Computed values

- Hf5Si3 on Si(001), with segregated Al: r2SCAN with HSE06 band edges (remark: this method failed its lab check) electron barrier 0.31 eV, hole barrier 0.81 eV
- NbCr2 on an AlGaAs2 (001) substrate: r2SCAN with HSE06 band edges (remark: this method failed its lab check) electron barrier 0.84 eV, hole barrier 0.90 eV
- In (001) deposited on BaS (100), coincidence cell 2: r2SCAN+rVV10 with HSE06 band edges (remark: this method failed a lab check: a barrier's change between two metals on one substrate) electron barrier 0.411 eV, hole barrier 2.65 eV
- R-3m Bi4Se3(0001) on Pmc21 AlGaN2(100) [wurtzite (11-20)]: r2SCAN+rVV10 with HSE06 band edges (remark: this method failed a lab check: a barrier's change between two metals on one substrate) electron barrier 2.27 eV, hole barrier 2.12 eV
- Fm-3m Rh(111) on P63/mmc BaAgSb(0001): r2SCAN+rVV10 with HSE06 band edges (remark: this method failed a lab check: a barrier's change between two metals on one substrate) electron barrier 0.85 eV, hole barrier -0.50 eV
- Mo (110) deposited on LiTaO3 (10−10): r2SCAN+rVV10 with HSE06 band edges electron barrier 0.931 eV
- IrGa on a Si (111) substrate: r2SCAN with HSE06 band edges (remark: this method failed its lab check) electron barrier 0.70 eV, hole barrier 0.42 eV
- Al (111) deposited on ZrS3 (001): r2SCAN+rVV10 with HSE06 band edges (remark: this method failed a lab check: a barrier's change between two metals on one substrate) electron barrier 0.229 eV, hole barrier 1.74 eV
- Fm-3m Pt(100) on I-42m Cu2HgGeS4(001): r2SCAN+rVV10 with HSE06 band edges (remark: this method failed a lab check: a barrier's change between two metals on one substrate) electron barrier 0.307 eV, hole barrier 0.776 eV
- P63/mmc V2GaC(10-10) on Fm-3m SrSe(100): r2SCAN+rVV10 with HSE06 band edges (remark: this method failed a lab check: a barrier's change between two metals on one substrate) electron barrier 0.95 eV, hole barrier 1.99 eV
- NiSi2 on a Si (110) substrate, with Bi segregated at the interface: r2SCAN with HSE06 band edges (remark: this method failed its lab check) electron barrier 0.33 eV, hole barrier 0.79 eV
- monolayer PdSe2 on an As (01-12) electrode: r2SCAN+rVV10 with HSE06 band edges (remark: this method failed a lab check: a barrier's change between two contacts, against spectra) electron barrier 0.873 eV, hole barrier 1.372 eV
- Ti2AlC (0001) deposited on YNiBi (110): r2SCAN+rVV10 with HSE06 band edges (remark: this method failed a lab check: a barrier's change between two metals on one substrate) electron barrier 0.02 eV, hole barrier 0.20 eV
- monolayer WSe2 on an Ir (111) electrode: r2SCAN+rVV10 with HSE06 band edges (remark: this method failed a lab check: a barrier's change between two contacts, against spectra) electron barrier 0.985 eV, hole barrier 0.764 eV
- Ir (001) deposited on YOF (0001): r2SCAN+rVV10 with HSE06 band edges electron barrier 4.13 eV
- hexagonal C (0001) deposited on MgO (100), coincidence cell 2: r2SCAN+rVV10 with HSE06 band edges (remark: this method failed a lab check: a barrier's change between two metals on one substrate) electron barrier 4.74 eV, hole barrier 1.95 eV
- Al (111) deposited on SrCaGe (001): r2SCAN+rVV10 with HSE06 band edges (remark: this method failed a lab check: a barrier's change between two metals on one substrate) electron barrier 0.651 eV, hole barrier 0.206 eV
- Sc5Si3 on a Si (111) substrate, with B segregated at the interface: r2SCAN with HSE06 band edges (remark: this method failed its lab check) electron barrier 0.38 eV, hole barrier 0.74 eV
- Pd4S (100) deposited on BeAl2O4 (101): r2SCAN+rVV10 with HSE06 band edges (remark: this method failed a lab check: a barrier's change between two metals on one substrate) electron barrier 4.91 eV, hole barrier 3.49 eV